Simulation summary

formula	space group	theory	remark	result
CsRbLuGaO4	Pca2_1	r2SCANh	-	unit cell volume (64 atoms) 1229 Å³
RbLuRuH6	F-43m	DFT (r2SCAN)	-	volume of the conventional unit cell 402.6 Å³; number of atoms in the cell 36; volume per atom 11.18 Å³
Cs4SrCaMg2Bi4	I-42m	PET-MAD-S 1.6 (machine-learned potential)	-	unit cell volume 1043 Å³; number of formula units Z 2
InGeSi	Cmcm	DFT (r2SCAN)	-	cell volume V (156 atoms) 3619 Å³
Ca5Al2Bi6	Pbam	DFT (r2SCAN)	-	cell volume 805.7 Å³; number of formula units Z 2
GeSiO4	I-4	DFT (PBEsol)	-	volume of the unit cell 185.6 Å³; number of atoms in the cell 12; volume per atom 15.47 Å³
MgO2	Pnnm	r2SCAN+rVV10	-	unit-cell volume 57.00 Å³; number of formula units Z 2
Cu2VN2Br	P-6m2	DFT (PBEsol)	doubtful	unit cell volume (Z = 1) 71.63 Å³
Ni2CuAl2	P3m1	MACE-MPA-0 (machine-learned potential)	-	cell volume V 67.83 Å³; number of formula units Z 1
Sc2Ta2W3Re2	I4/mmm	DFT (r2SCAN)	-	cell volume (Z = 2) 316.8 Å³
PdF3	P321	DFT (PBEsol)	-	volume of the unit cell (12 atoms) 179.1 Å³
ZrOS	P-4m2	MACE-MPA-0 (machine-learned potential)	-	unit-cell volume 114.9 Å³; number of atoms in the cell 6